[DFT-r2SCAN] In3(BF4)2 in R-3m: electrons per atom (filled shells, In 5s) = 1.6, band centre from the Fermi level (filled shells, In 5s) = -3.99 eV, electrons per atom (filled shells, In 5p) = 0.9, band centre from the Fermi level (filled shells, In 5p) = -3.39 eV, electrons per atom (filled shells, B 2p) = 0.8, band centre from the Fermi level (filled shells, B 2p) = -9.07 eV
[DFT-r2SCAN] VP in Pnma: electrons per atom (filled shells, V 3d) = 4.0, band centre from the Fermi level (filled shells, V 3d) = -2.13 eV, electrons per atom (filled shells, P 3p) = 3.7, band centre from the Fermi level (filled shells, P 3p) = -4.00 eV
[DFT-r2SCAN] terbium metaborate in Pbcn: electrons per atom (filled shells, Tb 5d) = 1.1, band centre from the valence band top (filled shells, Tb 5d) = -3.14 eV, electrons per atom (filled shells, B 2p) = 1.1, band centre from the valence band top (filled shells, B 2p) = -5.34 eV, electrons per atom (filled shells, O 2p) = 4.9, band centre from the valence band top (filled shells, O 2p) = -3.09 eV
[r²SCAN+U+rVV10] CsHg2TiI8 in P-1: electrons per atom (filled shells, I 5p) = 5.4, band centre from the valence band top (filled shells, I 5p) = -1.71 eV